Task: estimate the r2SCAN meta-GGA result for trigonal CaMg2N2 (No. 164).
Answer: volume of the unit cell 65.39 Å³ and number of atoms in the cell 5

Q: What does DFT (PBEsol) give for K2AgSbO4 (I-4)?
A: The unit cell volume (16 atoms) is 287.9 Å³.

Q: What does r2SCAN meta-GGA give for LaAu2(SO4)4 (C2/m)?
A: The unit cell volume is 683.6 Å³ and the number of atoms in the cell is 46.

Task: estimate the r²SCAN+rVV10 result for rhombohedral GeS2 (No. 166).
Answer: unit cell volume (hexagonal axes, 72 atoms) 1755 Å³

Task: estimate the HSE06 hybrid DFT result for monoclinic Li2AgF6 (No. 12).
Answer: unit-cell volume 196.0 Å³, number of formula units Z 2 and volume per atom 10.89 Å³

Task: estimate the r²SCAN+rVV10 result for tetragonal Ba2As (No. 139).
Answer: conventional cell volume 444.0 Å³ and number of formula units Z 4

Task: estimate the DFT-LDA result for rhombohedral Sc4AlN5 (No. 166).
Answer: unit-cell volume (hexagonal axes) 309.7 Å³ and number of formula units Z 3

Q: What does DFT (PBEsol) give for rocksalt YS?
A: The unit cell volume (Z = 4) is 162.6 Å³.

Q: What does DFT (PBE) give for tetragonal B2Te5 (No. 87)?
A: The volume of the unit cell is 392.5 Å³ and the number of formula units Z is 2.

Task: estimate the PET-MAD-S 1.6 (machine-learned potential) result for Zr2Pt2GaSb (I-42d).
Answer: unit cell volume (24 atoms) 497.1 Å³

Task: estimate the r2SCAN meta-GGA result for MgMoO (Ima2).
Answer: unit cell volume (48 atoms) 654.7 Å³ and volume per atom 13.64 Å³

Task: estimate the r2SCAN meta-GGA result for VSeBr (I-4m2).
Answer: conventional cell volume (24 atoms) 565.4 Å³

Task: estimate the HSE06 hybrid DFT result for tetragonal MgZnSe2 (No. 122).
Answer: unit-cell volume 394.7 Å³ and number of formula units Z 4

Task: estimate the rev-vdW-DF2 result for monoclinic Ge2SeS (No. 11).
Answer: unit cell volume 175.0 Å³ and number of formula units Z 2

Task: estimate the optPBE-vdW result for SrHfSe3 (P-1).
Answer: unit cell volume 285.8 Å³ and number of atoms in the cell 10

Q: What does r²SCAN+U give for orthorhombic Cs2CrO3 (No. 63)?
A: The cell volume (Z = 4) is 537.4 Å³ and the volume per atom is 22.39 Å³.